First-principles data

formula	system	method	calculated minimum vertical band gap [eV]	experimental value
InGaO3 II	-2.25% uniaxial strain along [11-20], other dimensions held	DFT-r2SCAN	2.652	unstrained InGaO3 (β-Ga2O3 type, C2/m): band gap = 3.3 eV (approximate)